r²SCAN run on MgNiO3 in R-3, (0001) surface, 9.0 Å film finished: surface electron affinity = 6.33 eV
r²SCAN run on La8IrAu2C in P-1 finished: field gradient Vzz (C) = 0.91 ×10²¹ V/m², field gradient's asymmetry (C) = 0.43
r²SCAN run on Ti4Ni2In5 in P2/m finished: mean field temperature = 178 K
MACE-MPA-0 (machine-learned potential) run on monoclinic W₄Mo₃ in C2/m, No. 12 finished: bulk modulus = 342 GPa
r²SCAN run on YZn contact on β-Ga₂O₃ (-201) finished: interface energy = -5.32 J/m²
r2SCAN+rVV10 shifted to the HSE06 gap run on orthorhombic NaAgCdCl₄ in Imma, No. 74 finished: refractive index at long wavelengths = 1.77, electronic permittivity = 3.15, refractive index at 589 nm = 1.81, birefringence at long wavelengths = 0.021, birefringence at 589 nm = 0.022, Abbe number = 33
r2SCAN+U+rVV10 run on monoclinic CuNi₂(SeO₃)₂Cl₂ in C2/m, No. 12 finished: electron mass (at 4° from c) = 13 m_e, electron mass (along b) = 34 m_e
r2SCAN+rVV10 run on tetragonal CuAlS₂ (110) on rhombohedral KDyS₂ (10-11) finished: work of separation = 0.55 J/m², shortest distance across = 2.27 Å, interface dipole = 1.96 eV
r²SCAN run on hexagonal Co₆RhPt in P-6m2, No. 187 finished: reflectance (450 nm) = 70 %, reflectance (550 nm) = 70 %, reflectance (633 nm) = 70 %, reflectance (650 nm) = 69 %
r²SCAN run on cubic Ga₃AlN₄ in P-43m, No. 215 finished: gap slope with pressure = 36.5 meV/GPa, calculated gap slope with log volume = -7.31 eV, calculated least direct gap slope with log volume = -7.31 eV, hydrostatic bulk modulus = 200 GPa
r2SCAN+U shifted to the HSE06 gap run on orthorhombic Gd₃MoO₇ in Pnma, No. 62 finished: refractive index at 589 nm (along a) = 2.24, refractive index at 589 nm (along b) = 2.35, refractive index at 589 nm (along c) = 2.26
r²SCAN run on cubic CaAg₂In in Fm-3m, No. 225 finished: absorption of a small sphere in water (400 to 700 nm) = 33 μm²/μm³, absorption of a small sphere in water (700 to 1350 nm) = 4.2 μm²/μm³